First-principles data

Pd₈In₂Sn (C2/m) was studied in r²SCAN, where its absorptive part of the interband relative permittivity at 0.5 eV equals 56, its absorptive part of the interband relative permittivity at 0.75 eV equals 23, its absorptive part of the interband relative permittivity at 1 eV equals 17, its absorptive part of the interband relative permittivity at 1.25 eV equals 18, its absorptive part of the interband relative permittivity at 1.5 eV equals 17 and its absorptive part of the interband relative permittivity at 2 eV equals 14.
Within r²SCAN, Ca₅Ag₄Ge (P4/mmm) is found to have an absorptive part of the interband relative permittivity at 3 eV of 4.9 and an absorptive part of the interband relative permittivity at 5 eV of 3.7.